AlInAs2(100) [zincblende (110)] on AgInSe2(110) by r²SCAN+rVV10 with HSE06 band edges (remark: not checked against measurements) -> valence-band edge of AlInAs2 above that of AgInSe2 0.37 eV, conduction-band edge of AlInAs2 above that of AgInSe2 0.88 eV